Calculations on monoclinic MgHg₂STeSe (Cm, monoclinic) with LDA (remark: doubtful: it includes the strain energy of another functional's geometry) yield a formation energy of -0.56 eV/atom.
With r2SCAN, we obtain for cubic Sc₂CuZn (Fm3̄m, cubic) a reflection dip wavelength λ_dip of 500 nm and a reflectance at the dip minimum of 37 %.
Calculations on a F dopant on an O site in amorphous ScO (atomic ratio Sc:O = 40:60) with HSE06 (remark: this method missed its lab check; a learned potential made the glass; only 2 of 6 sites gave a value) yield a standard deviation over sites of the vertical charge transition level above the VBM, charge 0 to +1 of 0.70 eV.
With r²SCAN + SOC, we obtain for Ti3Co2Ni (P-3m1) an orbital moment of Ni for c-axis magnetisation of 0.030 Bohr magnetons and an orbital moment per Ni atom (M ∥ a) of 0.029 Bohr magnetons.
Calculations on a 2D form of Sb₄STe₅ with PBEsol yield a lattice parameter a of 4.170 angstrom, a b lattice parameter of 7.213 angstrom and a vertical height h between the lowest and highest atoms of 7.357 angstrom.
With r2SCAN, we obtain for orthorhombic Sr₂Au₃Ge₅ (Ibam, orthorhombic) an electric field gradient V_zz at Sr of 2.04 ×10²¹ V/m², a η_Q(Sr) of 0.43, an absolute value of the nuclear quadrupole coupling constant of strontium of 15.1 MHz and a frequency of the uppermost Sr NQR line of 2.47 MHz.
With r2SCAN, we obtain for tetragonal Li₂LaTa₂O₇ (I4/mmm, tetragonal) a plasma frequency ω_p of 2.60 eV, an rms electron group velocity at E_F of 5.39 ×10⁵ m/s, a resistivity–mean free path product (ρλ) of 39.5 ×10⁻¹⁶ Ω m², an ω_p,min of 0.13 eV, a maximum plasma energy ħω_p of 3.18 eV and a ρλ along the most favorable axis of 26.3 ×10⁻¹⁶ Ω m².
With r²SCAN+rVV10, we obtain for triclinic CsK₂O (P1̄, triclinic) an elastic tensor component C24 of -0.4 GPa, an elastic tensor component C25 of -0.2 GPa, an elastic tensor component C26 of 0.0 GPa, an elastic tensor component C34 of 0.3 GPa, an elastic tensor component C35 of 0.2 GPa and an elastic tensor component C36 of -0.1 GPa.
Calculations on the (001) surface of Ca3RhSn3 (C2/m) (14.2 Å film) with r2SCAN yield a mean nearest-neighbour distance of 2.929 angstrom, a film thickness (nucleus to nucleus) of 12.18 angstrom and a shortest nearest-neighbor distance of 2.603 angstrom.
Calculations on Rh(100)/monolayer WSi₂N₄ with r²SCAN+rVV10 with HSE06 band edges (remark: this method failed a lab check: a barrier's change between two contacts, against spectra) yield a φ_Bn of 1.033 eV and a φ_Bp of 1.661 eV.
With r²SCAN+U, we obtain for LaCu3Ni4O12 (Im-3) a mean La Bader volume of 15.3 Å3, a mean Cu Bader volume of 8.7 Å3, a mean Ni Bader volume of 7.3 Å3 and a mean O Bader volume of 10.0 Å3.
Calculations on tetragonal K₃OsS₄ (I4/mmm, tetragonal) with PBEsol yield an electronic density of states near the Fermi level (within about 0.2 eV) of 0.698 states/eV per atom, a spin polarisation of the electronic states near the Fermi level of 28.88 % and a highest spin magnetic moment among all atomic sites of 0.408 Bohr magnetons.